DFT results

* Al5Ti3 in Fmm2: HSE06 cell volume 523.1 Å³, number of atoms in the cell 32
* Zn2CdMg2O5 in R3m: r2SCAN cell volume (hexagonal axes) 378.6 Å³, number of atoms in the cell 30
* CdHgO2 in Cm: r2SCAN cell volume 628.8 Å³, number of formula units Z 10
* Ni5Pd4Fe2 in C2/m: MACE-MPA-0 (machine-learned potential) cell volume 283.9 Å³, number of formula units Z 2, volume per atom 12.91 Å³
* AgRbC2 in P4_2/mmc: PBEsol cell volume 209.6 Å³, number of atoms in the cell 8
* Ge (germanium) in I4/mmm: PBE cell volume 204.7 Å³, number of atoms in the cell 8
* PbCo3N in Pm-3m: r2SCAN (remark: doubtful) cell volume (Z = 1) 60.09 Å³, volume per atom 12.02 Å³
* AuAgW10 in C2/m: r2SCAN-L cell volume (Z = 2) 392.7 Å³
* Cu3RuSi3 in P1: r2SCAN cell volume 994.8 Å³, number of formula units Z 11
* CuFe2La6 in Immm: r2SCAN cell volume 1031 Å³, number of formula units Z 4
* SnTl4Se8 in R3m: r2SCAN cell volume (hexagonal axes, 39 atoms) 1146 Å³, volume per atom 29.39 Å³
* SnC3O8 in C2: r2SCAN cell volume 224.3 Å³, number of atoms in the cell 24
* BiOF (bismuthyl fluoride) in P4/mmm: PBE cell volume 195.4 Å³, number of atoms in the cell 12
* alpha-CsCl in Pm-3m: r2SCAN cell volume 70.96 Å³, number of formula units Z 1, volume per atom 35.48 Å³
* cubic diamond (carbon): PET-OMat-S+D3(BJ) (machine-learned potential) cell volume 45.07 Å³, number of atoms in the cell 8
* InMg14LiSe2S14 in P4/mmm: HSE06 cell volume (32 atoms) 577.3 Å³
* NaLi2Lu3S6 in C2/m: vdW-DF-C09 cell volume (24 atoms) 472.8 Å³
* Au2YMg in P4/mmm: SCAN cell volume (Z = 1) 78.98 Å³
* PdWTi2 in Immm: HSE06 cell volume (8 atoms) 123.0 Å³
* Ce4AuPdCu2 in Pmmm: PBE cell volume 172.5 Å³, number of atoms in the cell 8
* TaInOF4 in P-1: r2SCAN+rVV10 cell volume 338.3 Å³, number of formula units Z 3, volume per atom 16.11 Å³
* ScY2BN4 in Cm: r2SCAN+rVV10 (remark: doubtful: it relaxed to a cell whose proportions differ from the given one's by over 8%) cell volume (16 atoms) 258.5 Å³, volume per atom 16.16 Å³
* B4 magnesium monosulfide: r2SCAN cell volume 90.30 Å³, number of formula units Z 2
* Ta3Mn4K3O17 in P3m1: r2SCAN cell volume 301.1 Å³, number of formula units Z 1, volume per atom 11.15 Å³
* Fe3Si2 in R-3m: MACE-MPA-0 (machine-learned potential) cell volume (hexagonal axes, 30 atoms) 369.9 Å³
* NaNbO3 (sodium metaniobate) in Pm: SevenNet-0 (machine-learned potential) (remark: doubtful) cell volume (Z = 1) 65.79 Å³, volume per atom 13.16 Å³
* half-Heusler SnPtTi: HSEsol cell volume (Z = 4) 229.4 Å³
* Al2AuAg in P4mm: GAM (remark: doubtful: it relaxed to a cell whose proportions differ from the given one's by over 8%) cell volume 67.06 Å³, number of atoms in the cell 4
* CrAgRbO4 in P31c: r2SCAN cell volume 256.3 Å³, number of formula units Z 2
* InMoTaC in P-6m2: HSE03 cell volume (8 atoms) 120.5 Å³
* CoNiSi2 in Pmc21: r2SCAN cell volume (Z = 2) 93.44 Å³
* BeZnO2 in P3m1: MACE-MPA-0 (machine-learned potential) cell volume 38.48 Å³, number of atoms in the cell 4, volume per atom 9.620 Å³